{"compound": "ordered Cd0.2Zn0.8Se", "space_group": "I-4m2, #119", "method": "DFT (PBEsol)", "cell volume (20 atoms) [Å³]": 467.7}
{"compound": "AlCo5IrMo", "space_group": "Amm2, #38", "method": "GAM", "volume of the conventional unit cell [Å³]": 189.6, "number of formula units Z": 2}
{"compound": "half-Heusler ZnNaAs", "method": "r2SCAN+rVV10", "unit cell volume (Z = 4) [Å³]": 230.2}
{"compound": "SnZrSe4", "space_group": "Imm2, #44", "method": "hybrid DFT (HSE06)", "unit-cell volume [Å³]": 340.4, "number of formula units Z": 2, "volume per atom [Å³]": 28.37}
{"compound": "GaSc2N3", "space_group": "Cmc21, #36", "method": "DFT (PBEsol)", "unit-cell volume (24 atoms) [Å³]": 298.3}
{"compound": "B1 sodium hydride", "method": "CHGNet 0.3.0 (machine-learned potential)", "cell volume V (Z = 4) [Å³]": 112.4, "volume per atom [Å³]": 14.05}
{"compound": "Sn2TiO6", "space_group": "Pbcn, #60", "method": "DFT (r2SCAN)", "cell volume [Å³]": 406.4, "number of formula units Z": 4}
{"compound": "Cu4PdSb", "space_group": "F-43m, #216", "method": "r2SCAN+rVV10", "cell volume (Z = 4) [Å³]": 327.7}
{"compound": "PbZnCu2Se4", "space_group": "I-4, #82", "method": "hybrid DFT (HSE06)", "unit-cell volume [Å³]": 385.7, "number of atoms in the cell": 16, "volume per atom [Å³]": 24.11}
{"compound": "TiO2", "space_group": "P42/nmc", "method": "r2SCAN+rVV10", "unit cell volume [Å³]": 58.32, "number of atoms in the cell": 6, "volume per atom [Å³]": 9.720}
{"compound": "La6As2SbBi3", "space_group": "C2/m, #12", "method": "DFT (PBEsol)", "volume of the conventional unit cell [Å³]": 781.5, "number of formula units Z": 2, "volume per atom [Å³]": 32.56}
{"compound": "germanium diiodide (GeI2)", "space_group": "R-3m, #166", "method": "r2SCAN+rVV10", "unit cell volume (hexagonal axes) [Å³]": 322.9, "number of formula units Z": 3}
{"compound": "orthorhombic antimony selenide", "method": "optB88-vdW", "volume of the conventional unit cell (20 atoms) [Å³]": 569.2, "volume per atom [Å³]": 28.46}
{"compound": "ZnCd", "space_group": "Pm-3m, #221", "method": "hybrid DFT (HSE06)", "cell volume V [Å³]": 38.02, "number of formula units Z": 1}
{"compound": "TiMgCu2O4", "space_group": "P2/m, #10", "method": "r2SCAN+U", "unit cell volume [Å³]": 90.56, "number of atoms in the cell": 8}
{"compound": "2H-WSe2", "space_group": "P63/mmc", "method": "GFN1-xTB (tight binding)", "conventional cell volume (Z = 2) [Å³]": 113.1, "volume per atom [Å³]": 18.85}
{"compound": "Ti2ScKO6", "space_group": "Amm2, #38", "method": "MACE-MPA-0+D3(BJ) (machine-learned potential)", "unit cell volume (20 atoms) [Å³]": 238.6}
{"compound": "cubic perovskite lanthanum aluminate", "method": "PET-OMat-S (machine-learned potential)", "conventional cell volume (5 atoms) [Å³]": 55.31}
{"compound": "MoRu2Ge", "space_group": "P4/mmm, #123", "method": "DFT (r2SCAN)", "unit cell volume (Z = 1) [Å³]": 56.04}
{"compound": "Cd2Pt5Pd7Li2", "space_group": "I-42m, #121", "method": "PET-OMat-S (machine-learned potential)", "cell volume (32 atoms) [Å³]": 495.8}
{"compound": "SnGe2Se6", "space_group": "C2/m, #12", "method": "r2SCAN+rVV10", "remark": "doubtful: it relaxed to a cell whose proportions differ from the given one's by over 8%", "cell volume [Å³]": 442.0, "number of atoms in the cell": 18}
{"compound": "SnMnBaSb", "space_group": "Cmcm, #63", "method": "DFT (r2SCAN)", "cell volume [Å³]": 483.0, "number of formula units Z": 4, "volume per atom [Å³]": 30.19}
{"compound": "Au7Pt3Na10", "space_group": "R-3m, #166", "method": "DFT (r2SCAN)", "unit cell volume (hexagonal axes, Z = 3) [Å³]": 1216, "volume per atom [Å³]": 20.26}
{"compound": "indium oxyfluoride (InOF)", "space_group": "P21/c, #14", "method": "DFT (r2SCAN)", "unit cell volume (12 atoms) [Å³]": 150.9}
{"compound": "ReBaO3", "space_group": "C2/m, #12", "method": "DFT (r2SCAN)", "volume of the conventional unit cell (20 atoms) [Å³]": 343.6}
{"compound": "BaMgPd2Zn", "space_group": "I-4m2", "method": "PET-MAD-S 1.6 (machine-learned potential)", "unit-cell volume (Z = 2) [Å³]": 219.4}
{"compound": "fergusonite holmium niobate", "method": "r2SCAN+rVV10", "unit cell volume [Å³]": 287.8, "number of atoms in the cell": 24, "volume per atom [Å³]": 11.99}
{"compound": "hexagonal GaInO3", "space_group": "P63/mmc, #194", "method": "r2SCANh", "conventional cell volume (Z = 2) [Å³]": 113.9}
{"compound": "BeReB", "space_group": "Pnma, #62", "method": "DFT (r2SCAN)", "volume of the conventional unit cell (12 atoms) [Å³]": 109.0, "volume per atom [Å³]": 9.080}
{"compound": "Sc3Te3Se", "space_group": "I4132, #214", "method": "r2SCAN+rVV10", "unit cell volume [Å³]": 1473, "number of atoms in the cell": 56, "volume per atom [Å³]": 26.30}
{"compound": "GeBi2Sb2S7", "space_group": "P-3m1, #164", "method": "DFT (LDA)", "volume of the unit cell (Z = 1) [Å³]": 272.7}
{"compound": "Ta2HfGe2Si4", "space_group": "C222, #21", "method": "OFR2", "unit cell volume (18 atoms) [Å³]": 275.0}